Calculated properties

Compound & System & Functional & Remark & Free-to-bound emission linewidth at 300 K (hole capture in charge state 0) [eV] \\
\hline
double perovskite barium indium niobate & lanthanum dopant on a barium site (La(Ba)) & r²SCAN with HSE06 band edges & further charges may be stable & 0.64 \\